DFT results

Compound  Symmetry  Theory  Result
C14H8Cu2N6O  C2/c  r2SCAN+rVV10 shifted to the HSE06 gap  computed onset above band gap 0.12 eV; direct absorption at 589 nm 2.8 per μm; efficiency of an ideal solar cell 0.5 μm thick by direct absorption 19.9 %
K3Nb2AsSe11  Cc  r2SCAN+rVV10 shifted to the HSE06 gap  computed onset above band gap 0.06 eV; onset of direct absorption at 10 per μm 2.06 eV; direct absorption at 589 nm 11 per μm; efficiency of an ideal solar cell 0.5 μm thick by direct absorption 21.8 %